DFT results

We ran r2SCAN+D3(BJ) on an isolated sheet of monoclinic AsSBr in No. 11 (2 layers) and found that its cleavage energy is 0.24 J/m2.

When tetragonal Pt$_5$ZnP (platinum zinc phosphide) in No. 123 is calculated with r2SCAN, the electron phonon coupling lambda is 0.32, the three lowest branches share of lambda is 34 %, the superconducting temperature is 0.00 K, the superconducting temperature anisotropic is 0.00 K, the Sommerfeld coefficient with phonon enhancement is 9.0 mJ/(K² mol of formula units) and the states of both spins at Fermi level is 0.41 per eV per atom.

When RaCr5Se8 in C2/m is calculated with HSE06, the computed gap of one spin is 1.72 eV.

We ran r2SCAN on cubic Ag$_2$MoO$_4$ and found that its gap slope with pressure is 3.2 meV/GPa, its computed gap slope with log volume is -0.27 eV, its computed least direct gap slope with log volume is -0.27 eV and its hydrostatic bulk modulus is 84.5 GPa.

We ran HSE06 on the carbon-carbon pair (C$_{S}$–C$_{S}$) in 2H-MoS$_2$ in No. 194 and found that its binding energy (positive if they attract) (C_S(0) + C_S(0) → C_S–C_S(0)) is 0.72 eV, its binding energy (positive if they attract) (C_S(-1) + C_S(0) → C_S–C_S(-1)) is 1.00 eV and its binding energy (positive if they attract) (C_S(-1) + C_S(-1) → C_S–C_S(-2)) is 0.77 eV.

We ran r2SCAN on orthorhombic Ba$_2$Si$_2$O$_5$(OH)$_2$·H$_2$O in No. 43 and found that its distance to the next valence band is 0.00 eV.

We ran r2SCAN+U on tetragonal InGeWO$_6$ in No. 102 and found that its quadrupole coupling size (Ge) is 21.7 MHz, its highest NQR line (Ge) is 3.40 MHz, its field gradient Vzz (W) is -16.9 ×10²¹ V/m² and its field gradient's asymmetry (W) is 0.66.

When tetragonal Zr-Ag compound Zr$_8$Ag in No. 139 is calculated with r2SCAN, the states at the Fermi level is 1.55 per eV per atom.

When monoclinic BaCaCoN$_2$ (barium calcium cobalt nitride) in No. 12 is calculated with r2SCAN, the computed band gap is 0.39 eV.

When TiN(100) [Fm$\bar{3}$m] on a W(110) [Im$\bar{3}$m] substrate, coincidence cell 3 is calculated with r2SCAN+rVV10, the work of separation is 2.69 J/m², the shortest distance across is 2.16 Å and the contact potential is -2.09 eV.

When nitrogen on the sulfur site in tetragonal BaS$_3$ (barium sulfide) in No. 113 (site 4e at 0.18 0.68 0.48, in the growth that favours it most) is calculated with r2SCAN+rVV10 with HSE06 band edges, the formation energy with Fermi level in mid gap is 2.90 eV.

When rhombohedral SrPdH$_6$ (strontium palladium hydride) in No. 166 (-0.75% uniaxial strain along [0001]) is calculated with revPBE0, the computed band gap is 3.48 eV.

We ran r2SCAN on monoclinic Mg-Pt-Ga compound Mg$_2$Pt$_2$Ga in No. 15 and found that its states at the Fermi level is 0.23 per eV per atom.

When monoclinic Cs$_3$PbF$_6$ (cesium lead fluoride) in No. 14 is calculated with r2SCAN, the electrons per atom (filled shells, F 2p) is 5.7 and the band centre from the valence band top (filled shells, F 2p) is -3.39 eV.

When a (010) slab of orthorhombic Nd$_3$BiTe$_2$ (neodymium bismuth telluride) in No. 65 is calculated with r2SCAN (remark: on the Nd2BiTe side of (010), O next to Nd, H to Bi and Nd), the barrier to splitting adsorbed H2O in r2SCAN is 1.12 eV, the barrier to splitting gaseous H2O in r2SCAN is 0.37 eV and the transition-state energy for splitting H2O in r2SCAN is 0.372 eV.

We ran r2SCAN+rVV10 shifted to the HSE06 gap on monoclinic AgRhCl$_4$ (silver rhodium chloride) in No. 12 and found that its computed onset above band gap is 0.39 eV, its onset of direct absorption at 10 per μm is 2.49 eV, its direct absorption at 589 nm is 0.00 per μm and its efficiency of an ideal solar cell 0.5 μm thick by direct absorption is 12.9 %.

When tetragonal MgZn$_4$STe$_4$ in No. 119 (+3% uniaxial strain along [110]) is calculated with PBEsol, the hole mass (harmonic mean over directions) is 0.242 m_e, the energy relative to the unstrained cell is 2.928 meV/atom and the uniaxial stress, positive in tension is 1.228 GPa.

We ran GW (G0W0@PBEsol) on monoclinic ordered Ga$_{0.6}$Al$_{0.4}$As in No. 8 and found that its computed widest gap near the Fermi level is 1.706 eV and its computed gap between filled and empty levels is 1.706 eV. Experiment gives Ga0.6Al0.4As (alloy, F-43m) a band gap of 1.92 eV (film, 296 K, band-edge photoluminescence peak energy, composition by AES).

When hexagonal Ta$_4$InGeC$_2$ in No. 187 is calculated with r2SCAN, the states at Fermi level with spin-orbit coupling is 0.36 per eV per atom.

When Rb2YPuTe4 in P2/m is calculated with r2SCAN+rVV10, the mean electron effective mass is 25.00 m_e.

When cubic Ti-V-Co compound Ti$_2$VCo in No. 225 is calculated with r2SCAN + SOC, the spin magnetisation is 0.38 T.

We ran r2SCAN + SOC on monoclinic La$_2$PdS$_3$ (lanthanum palladium sulfide) in No. 15 and found that its undoped carriers of each sign (900 K) is 3.4e+16 per cm³.

We ran r2SCAN+rVV10 on orthorhombic K$_2$AgMgBr$_5$ (potassium silver magnesium bromide) in No. 36 and found that its mean Bader charge (K) is 0.85 e, its mean Bader charge (Ag) is 0.47 e, its mean Bader charge (Mg) is 1.70 e and its mean Bader charge (Br) is -0.77 e.

We ran r2SCAN+U on the (0001) surface of Sr2La2CoW2O12 in R-3m (ending in Sr over 3 O) and found that its tensile surface stress averaged over directions is -2.6 N/m.